DFT results

Calculations on ScB12 in Fm-3m with r2SCAN yield a permittivity at 633 nm (ε1) of 9.5 and a permittivity at 633 nm (ε2) of 5.9.